DFT results

* Pd<sub>5</sub>P (C2/m): PBEsol average distance from the P site to its 8 nearest neighbors 2.456 Å